Calculated properties

compound  symmetry  functional  remark  result
6H-SiC  P63mc  revPBE  -  unit cell volume (12 atoms) 128.1 Å³
cubic SZn  -  CHGNet 0.3.0 (machine-learned potential)  -  unit cell volume (Z = 4) 161.7 Å³
NbRh2Al3  P4/mmm  DFT (PBEsol)  -  unit cell volume (Z = 1) 85.28 Å³
Si4Ti5  Pnma, No. 62  r2SCAN meta-GGA  -  unit cell volume 542.9 Å³; number of atoms in the cell 36
B2HfNb  Amm2, No. 38  vdW-DF3-opt1  -  unit cell volume (8 atoms) 95.71 Å³
fluorite-type O2Si  -  r2SCAN-L  -  unit cell volume 93.77 Å³; number of atoms in the cell 12
cubic GeTe  Fm-3m, No. 225  rSCAN  -  unit cell volume (Z = 4) 212.8 Å³
B2LaO6Sc  R-3c, No. 167  DFT (PBE)  -  unit cell volume (hexagonal axes) 723.0 Å³; number of atoms in the cell 60
CuGePSe  R3m, No. 160  r2SCAN+SOC  -  unit cell volume (hexagonal axes) 244.0 Å³; number of formula units Z 3
SnSi5C2  Pmm2  r2SCAN meta-GGA  -  unit cell volume 117.4 Å³; number of atoms in the cell 8; volume per atom 14.67 Å³
As3Bi5Se12  Pm, No. 6  PET-OMAD-S (machine-learned potential)  doubtful: it relaxed to a cell whose proportions differ from the given one's by over 8%  unit cell volume 529.5 Å³; number of atoms in the cell 20
Br2Li4O  Fmmm, No. 69  PBEsol+D3  -  unit cell volume (28 atoms) 402.4 Å³
O55P7Pb21TeV7  R3, No. 146  r2SCAN+rVV10  -  unit cell volume (hexagonal axes) 4008 Å³; number of formula units Z 3; volume per atom 14.68 Å³
CoFe7N2  I4/mmm, No. 139  DFT (PBEsol)  doubtful: two programs disagree under PBEsol  unit cell volume 200.1 Å³; number of atoms in the cell 20
CuF6In  R-3, No. 148  r2SCAN meta-GGA  -  unit cell volume (hexagonal axes) 299.3 Å³; number of formula units Z 3
AgGaMgSe3  Cm, No. 8  r2SCAN+rVV10  -  unit cell volume (Z = 2) 300.8 Å³
B1 IK  -  PBE+D3(BJ)  -  unit cell volume (Z = 4) 344.8 Å³; volume per atom 43.10 Å³
GaInS4Zn  I-4, No. 82  DFT (PBEsol)  -  unit cell volume 305.6 Å³; number of formula units Z 2
Co5NbTi4  P4/mmm, No. 123  DFT (PBEsol)  -  unit cell volume 128.5 Å³; number of atoms in the cell 10; volume per atom 12.85 Å³
CrTa4NbC6  P2/m  r2SCAN+rVV10  -  unit cell volume (Z = 1) 130.0 Å³; volume per atom 10.83 Å³
Ge2La2NbTi  P-4m2, No. 115  HSE06 hybrid DFT  -  unit cell volume 143.8 Å³; number of formula units Z 1
AgAlS3SnTe  P1, No. 1  r2SCAN meta-GGA  -  unit cell volume (Z = 1) 186.6 Å³
AlBaSi  P-6m2, No. 187  r2SCAN meta-GGA  -  unit cell volume (3 atoms) 83.67 Å³
AlCuSe2  P3m1, No. 156  DFT-LDA  -  unit cell volume 84.08 Å³; number of formula units Z 1